{"compound": "La4AsP3", "space_group": "#221", "method": "r2SCAN+rVV10", "bulk modulus [GPa]": 77}
{"compound": "InGaMo2O8", "space_group": "P-3m1", "method": "r2SCAN+U", "bulk modulus [GPa]": 45}
{"compound": "spinel Y2MgS4", "space_group": "#227", "method": "DFT-r2SCAN", "bulk modulus [GPa]": 67}
{"compound": "Ta5Mo4Cr", "space_group": "#123", "method": "DFT-r2SCAN", "bulk modulus [GPa]": 223}